DFT results

Q: What does r2SCAN give for RuNiRh (I4mm)?
A: The cell volume is 75.90 Å³ and the number of formula units Z is 2.

Q: What does HISS give for Ba₂TiSnO₆ (No. 225)?
A: The conventional cell volume is 523.0 Å³ and the number of formula units Z is 4.

Task: estimate the r²SCAN0 result for As2O5 (P212121).
Answer: unit cell volume 334.6 Å³, number of atoms in the cell 28 and volume per atom 11.95 Å³

Q: What does HSE06+D3 give for C₁₀H₂₂Cl₄Se₂Sn (No. 15)?
A: The cell volume V is 1837 Å³ and the number of formula units Z is 4.

Task: estimate the r2SCAN result for Cd₄PbS₅ (No. 139).
Answer: unit-cell volume (Z = 2) 431.9 Å³

Task: estimate the SG4 result for YBiO₂Se (No. 63).
Answer: conventional cell volume 350.0 Å³, number of formula units Z 4 and volume per atom 17.50 Å³

Q: What does PBEsol give for AgCd2AlS4 (I-42m)?
A: The cell volume V is 363.0 Å³ and the number of atoms in the cell is 16.

Task: estimate the PBE+U result for MnSnF₄ (No. 109).
Answer: unit cell volume (Z = 4) 399.4 Å³

Task: estimate the r2SCAN result for LiIn₂Te₃I (No. 8).
Answer: unit-cell volume (14 atoms) 515.9 Å³

Q: What does PBEsol give for B₃PSb₂ (No. 119)?
A: The cell volume V is 186.6 Å³ and the number of formula units Z is 2.

Q: What does PBE give for 1T-titanium(IV) telluride (No. 164)?
A: The unit-cell volume (3 atoms) is 85.80 Å³.

Q: What does PBEsol give for Y4InN5 (Immm)?
A: The unit cell volume is 279.8 Å³ and the number of formula units Z is 2.

Task: estimate the r2SCAN result for TaZrSi₄ (No. 8).
Answer: unit-cell volume 207.4 Å³, number of atoms in the cell 12 and volume per atom 17.28 Å³

Q: What does PET-OMAD-S (machine-learned potential) give for CaAuAs (No. 189)?
A: The conventional cell volume (Z = 3) is 183.9 Å³ and the volume per atom is 20.44 Å³.

Task: estimate the PBEsol result for Ca₃SiO₅ (C3S) (No. 215).
Answer: volume of the unit cell (Z = 1) 120.9 Å³

Task: estimate the r²SCAN+rVV10 result for LiPd₂ScTe₂ (No. 122).
Answer: conventional cell volume 500.4 Å³ and number of atoms in the cell 24